Within r2SCAN, LiCuMgF6 [P-31c] is found to have a volume of the conventional unit cell (18 atoms) of 179.5 Å³ and a volume per atom of 9.970 Å³.